Calculated properties

Within HSE, Hf2ZrO3 (P-62m) is found to have a theoretical least direct gap of 0.64 eV.
CoRb3F6 (C2/m) was studied in HSE, where its theoretical least direct gap equals 4.19 eV.
Within HSE, C14H16MnN2O6 (P21/c) is found to have a theoretical least direct gap of 3.47 eV.
TlPu2Br6 (P-31m) was studied in r2SCAN+U, where its theoretical least direct gap equals 0.24 eV and its theoretical band gap with spin-orbit coupling equals 0.22 eV.
MoTa2O7 (P4/mmm) was studied in r2SCAN+U+rVV10, where its theoretical least direct gap equals 0.85 eV.
Within HSE, Y3EuS6 (P21/m) is found to have a theoretical least direct gap of 0.17 eV.
Within HSE, UTeSe (Pnma) is found to have a theoretical least direct gap of 0.17 eV.
GaSCl (Pmn21) was studied in HSE, where its theoretical least direct gap equals 4.40 eV and its theoretical band gap with spin-orbit coupling equals 4.38 eV.
Within HSE, GaCdSbS (R3m) is found to have a theoretical least direct gap of 0.91 eV, a theoretical band gap with spin-orbit coupling of 0.68 eV and a theoretical least direct gap with spin-orbit coupling of 0.68 eV.
Cs2TlPCl6 (Fm-3m) was studied in HSE, where its theoretical least direct gap equals 1.44 eV, its theoretical band gap with spin-orbit coupling equals 1.02 eV and its theoretical least direct gap with spin-orbit coupling equals 1.02 eV.
Mo2FeTlO8 (P-3m1) was studied in r2SCAN+U, where its theoretical least direct gap equals 2.87 eV and its theoretical band gap with spin-orbit coupling equals 2.82 eV.
ScY2Cs3S6 (C2/m) was studied in HSE, where its theoretical least direct gap equals 3.27 eV and its theoretical band gap with spin-orbit coupling equals 2.86 eV.